Calculated properties

According to r2SCAN+rVV10, WTeSe on GaS has a binding energy between the layers of 14.9 meV Å⁻², an interlayer distance of 3.52 angstrom and an interface dipole barrier of 0.0439 eV.
According to r2SCAN+rVV10, WSeTe on Mo0.75W0.25Te2 has a binding energy between the layers of 17.36 meV Å⁻², an interlayer distance of 3.918 angstrom and an interface dipole barrier of -0.057 eV.
According to r2SCAN+rVV10, a SnS₂/WSe₂ heterobilayer has a binding energy between the layers of 14.89 meV Å⁻², an interlayer distance of 3.446 angstrom and an interface dipole barrier of 0.056 eV.
At the r2SCAN+rVV10 level, a MgPSe₃/BiTeCl heterobilayer shows a binding energy between the layers of 10.0 meV Å⁻² and an interlayer distance of 3.42 angstrom.